Calculated properties

compound, space group, functional, result
ScTi4In5, P4/mmm, PBEsol+DMFT, electronic heat capacity coefficient γ 30.66 mJ/(mol K²)
Sr3Pd4Sb4, Pmmm, r²SCAN+rVV10, energy above hull 10 meV/atom; cohesive energy 4.08 eV/atom; states at Fermi level 0.29 per eV per atom; unenhanced Sommerfeld coefficient 7.4 mJ/(mol K²); density 7.07 g/cm³; formation energy with spin-orbit coupling -0.909 eV/atom